First-principles data

Q: What does r2SCAN+U give for triclinic NiIn3V4O16 (No. 2) (remark: the magnetic order is undecided)?
A: The net moment is 1.00 μB/formula unit.

Task: estimate the rev-vdW-DF2 result for K3BAs2 (C2/c).
Answer: net moment 0.00 μB/formula unit

Task: estimate the DFT-r2SCAN result for cubic PrPt2 (No. 227) (remark: 4f moments left out).
Answer: net moment 0.00 μB/formula unit

Q: What does vdW-DF-cx give for A15 Nb3Au?
A: The net moment is 0.00 μB/formula unit.

Q: What does DFT-PBEsol give for orthorhombic MoCr2Pb6 (No. 21) (remark: not the ground state; doubtful)?
A: The net moment is 6.47 μB/formula unit.

Task: estimate the r2SCAN+U result for triclinic Cu2Ta4O11 (No. 1).
Answer: net moment 0.00 μB/formula unit

Q: What does DFT-r2SCAN give for NpS (Fm-3m) (remark: another spin order may be lower)?
A: The net moment is 4.17 μB/formula unit.

Q: What does DFT-r2SCAN give for monoclinic CaBiReO6 (No. 4)?
A: The net moment is 0.00 μB/formula unit.

Task: estimate the DFT-r2SCAN result for Co8Ir (I4/mmm).
Answer: net moment 16.03 μB/formula unit

Q: What does DFT-r2SCAN give for cubic MgZrTc4 (No. 216)?
A: The net moment is 0.00 μB/formula unit.

Task: estimate the DFT-r2SCAN result for Co4ZnGe2 (R-3m).
Answer: net moment 0.00 μB/formula unit

Q: What does r2SCAN+rVV10 give for triclinic Ga(CO3)F (No. 2)?
A: The net moment is 0.00 μB/formula unit.

Q: What does DFT-r2SCAN give for Li5Si2B12 (C2)?
A: The net moment is 0.00 μB/formula unit.

Q: What does DFT-r2SCAN give for monoclinic BaSrSiS4 (No. 14)?
A: The net moment is 0.00 μB/formula unit.

Task: estimate the r2SCAN+rVV10 result for monoclinic Sr2ZnAsN (No. 11).
Answer: net moment 0.00 μB/formula unit

Task: estimate the DFT-r2SCAN result for tetragonal AuPbBi (No. 107).
Answer: net moment 0.00 μB/formula unit